Simulation summary

At the r2SCAN with spin–orbit coupling level, holes in FeSbS (space group #14) (remark: The undoped crystal's own electrons and holes change the coefficient by 10 μV/K or more up to 10¹⁸ per cm³ at 600 K and up to 10²⁰ at 900 K, and the second set's often at heavier doping and lower temperature too. Those values, of which some even have their sign reversed, hang on the gap, and on giving electrons and holes the same relaxation time. r2SCAN usually makes a gap too narrow) shows a maximum PF/τ at 300 K of 22 ×10¹⁰ W/(m K² s), a maximum PF/τ at 600 K of 30 ×10¹⁰ W/(m K² s) and a maximum PF/τ at 900 K of 30 ×10¹⁰ W/(m K² s).